Calculations on LiLaSbH (P3m1) with DFT (r2SCAN) yield a unit cell volume of 77.60 Å³ and a number of formula units Z of 1.
With r2SCAN+rVV10, we obtain for K₂Sc₂GeTe₅ (R3m) a unit cell volume (hexagonal axes, 30 atoms) of 931.2 Å³.